According to GW (G₀W₀@r2SCAN), Mg2NiO3 (space group C2/m) has a theoretical least direct gap of 5.51 eV, a theoretical band gap with spin-orbit coupling of 5.45 eV, a quasiparticle weight at valence top of 0.71 and a quasiparticle weight at conduction bottom of 0.69.
At the r2SCAN level, trigonal Cs3KOs2O8 (space group #164) shows a mean electron effective mass of 5.90 m_e.
According to r2SCAN + spin-orbit coupling, conduction electrons in orthorhombic Cu2SnSeS2 (space group #36) (remark: The undoped crystal's own electrons and holes change the coefficient by 10 μV/K or more up to 10¹⁸ per cm³ at 300 K, up to 10¹⁹ at 600 K and up to 10²⁰ at 900 K, and the second set's often at heavier doping and lower temperature too. Those values hang on the gap, and on giving electrons and holes the same relaxation time. r2SCAN usually makes a gap too narrow. HSE06 gives these bands a gap of 0.60 eV) has a Seebeck coefficient at 600 K (doping 1e+18 per cm³) of -61 μV/K, a Seebeck coefficient at 600 K (doping 1e+19 per cm³) of -88 μV/K and a Seebeck coefficient at 600 K (doping 1e+20 per cm³) of -124 μV/K.
According to r2SCAN, orthorhombic Rh6ZnIn5 (space group #65) has a density of 10.92 g/cm³, an energy above competing phases of -5 meV/atom, a cohesive energy of 4.36 eV/atom and a states at Fermi level of 0.21 per eV per atom.
According to r2SCAN with HSE06 band edges, interstitial oxygen in tetragonal Ba4Zr3O10 (space group #139) (in the growth environment that most promotes this defect) (remark: further charges may be stable) has a formation energy with Fermi level at valence band top (charge 0) of 1.38 eV, a formation energy with Fermi level at valence band top (charge -1) of 4.19 eV and a formation energy with Fermi level at valence band top (charge -2) of 6.24 eV.
According to rVV10, a sheet of CoI3 (space group C2/m) (1 layer) has a hole mass (harmonic mean over directions) of 5.107 m_e.
At the r2SCAN level, monoclinic ZnIn5Ga4 (space group #12) shows a field gradient Vzz (Zn) of -3.73 ×10²¹ V/m², a field gradient's asymmetry (Zn) of 1, a quadrupole coupling size (Zn) of 11.0 MHz and a highest NQR line (Zn) of 2.91 MHz.
According to r2SCAN, hexagonal La3Ga (space group #194) has a bulk modulus of 40 GPa.
According to r2SCAN, Mg3Ni7As4 (space group C2/m) has an elastic constant (C44) of 43.6 GPa, an elastic constant (C55) of 44.4 GPa, an elastic constant (C66) of 43.5 GPa, an elastic constant (C15) of -4.2 GPa, an elastic constant (C25) of -10.9 GPa and an elastic constant (C35) of 8.3 GPa.
At the r2SCAN level, Sr3Sc2O5Te (space group P4/mmm) shows a theoretical smallest direct gap of 2.925 eV.
According to HSE06, a (010)-oriented surface of monoclinic Sr2Pt2InSn3 (space group #8) (t_film = 6.6 Å) (remark: doubtful: it includes the strain energy of another functional's geometry) has a surface energy of 0.91 J/m2.
At the r2SCAN+U level, tetragonal Sr5Mn5O13 (space group #83) shows a net magnetic moment of 0.00 μB/atom.